Calculated properties

compound; space group; functional; result
Sr2Rh12P7; P-3; r²SCAN; "absorptive part of the interband relative permittivity at 0.5 eV 48; absorptive part of the interband relative permittivity at 0.75 eV 33; absorptive part of the interband relative permittivity at 1 eV 32; absorptive part of the interband relative permittivity at 1.25 eV 28; absorptive part of the interband relative permittivity at 1.5 eV 27; absorptive part of the interband relative permittivity at 2 eV 22"
Sc6SbS5; C2/m; r²SCAN; "absorptive part of the interband relative permittivity at 0.5 eV 50; absorptive part of the interband relative permittivity at 0.75 eV 36; absorptive part of the interband relative permittivity at 1 eV 16; absorptive part of the interband relative permittivity at 1.25 eV 8.3; absorptive part of the interband relative permittivity at 1.5 eV 5.6; absorptive part of the interband relative permittivity at 2 eV 3.9"
AcPtAl2Ge; I4mm, #107; r²SCAN; "absorptive part of the interband relative permittivity at 0.5 eV 26; absorptive part of the interband relative permittivity at 0.75 eV 38; absorptive part of the interband relative permittivity at 1 eV 32; absorptive part of the interband relative permittivity at 1.25 eV 30; absorptive part of the interband relative permittivity at 1.5 eV 20; absorptive part of the interband relative permittivity at 2 eV 22"
MgPd2Ga5; Immm, #71; r²SCAN; "absorptive part of the interband relative permittivity at 3 eV 13; absorptive part of the interband relative permittivity at 5 eV 7.1"
Y3Zn2Al; P-3m1, #164; r²SCAN; "absorptive part of the interband relative permittivity at 3 eV 15; absorptive part of the interband relative permittivity at 5 eV 4.4"
IrInGa; Pnma, #62; r²SCAN; "absorptive part of the interband relative permittivity at 3 eV 14; absorptive part of the interband relative permittivity at 5 eV 11"
CaMgCu; Cmcm; r²SCAN; "absorptive part of the interband relative permittivity at 0.5 eV 61; absorptive part of the interband relative permittivity at 0.75 eV 47; absorptive part of the interband relative permittivity at 1 eV 28; absorptive part of the interband relative permittivity at 1.25 eV 21; absorptive part of the interband relative permittivity at 1.5 eV 18; absorptive part of the interband relative permittivity at 2 eV 8.5"
Sc8As4S3; C2/m, #12; r²SCAN; "absorptive part of the interband relative permittivity at 0.5 eV 42; absorptive part of the interband relative permittivity at 0.75 eV 22; absorptive part of the interband relative permittivity at 1 eV 21; absorptive part of the interband relative permittivity at 1.25 eV 11; absorptive part of the interband relative permittivity at 1.5 eV 7.6; absorptive part of the interband relative permittivity at 2 eV 5.0"
V5C2; C2/c; r²SCAN; "absorptive part of the interband relative permittivity at 3 eV 20; absorptive part of the interband relative permittivity at 5 eV 11"
CaIr3Ge7; R-3c, #167; r²SCAN; "absorptive part of the interband relative permittivity at 0.5 eV 25; absorptive part of the interband relative permittivity at 0.75 eV 19; absorptive part of the interband relative permittivity at 1 eV 14; absorptive part of the interband relative permittivity at 1.25 eV 18; absorptive part of the interband relative permittivity at 1.5 eV 20; absorptive part of the interband relative permittivity at 2 eV 20"
Ni2RhSb; I-4m2, #119; r²SCAN; "absorptive part of the interband relative permittivity at 3 eV 9.4; absorptive part of the interband relative permittivity at 5 eV 8.0"
BaCaGa3; Cmcm; r²SCAN; "absorptive part of the interband relative permittivity at 3 eV 9.7; absorptive part of the interband relative permittivity at 5 eV 6.8"